First-principles data

crystal	symmetry	system	theory	remark	result
Sc3AlN4	I4/mmm, no. 139	(001)-plane biaxial strain: -0.5%	LAK	-	hole mass (harmonic mean over directions) 0.370 m_e
Cd2SSe	P-4m2, no. 115	-	rev-vdW-DF2	-	hole mass (harmonic mean over directions) 0.188 m_e
MgZn3O4	P3m1, no. 156	uniaxial strain ∥ [0001]: -1%	PBEsol	-	hole mass (harmonic mean over directions) 0.618 m_e; energy relative to the unstrained cell 0.515 meV/atom; uniaxial stress, positive in tension -1.270 GPa
GaBPSb	P3m1, no. 156	-	PBE	-	hole mass (harmonic mean over directions) 0.240 m_e
B8N7As	Fmm2, no. 42	-	GFN1-xTB (tight binding)	doubtful	hole mass (harmonic mean over directions) 0.669 m_e
ScAgP2S6	P-31c, no. 163	ultrathin sheet, 1-layer-thick film	LDA	doubtful	hole mass (harmonic mean over directions) 0.688 m_e
SiGeC6	P-4m2, no. 115	(1+1) SL	PBE	-	hole mass (harmonic mean over directions) 0.424 m_e; shear modulus (Hill average) 242.5 GPa; Young's modulus (Hill average) 556.6 GPa; elastic constant C11 593.6 GPa; elastic constant C12 27.76 GPa; elastic constant C13 127.4 GPa
Sb8Te7S5	-	ultrathin sheet	PBE+D3	doubtful	hole mass (harmonic mean over directions) 1.036 m_e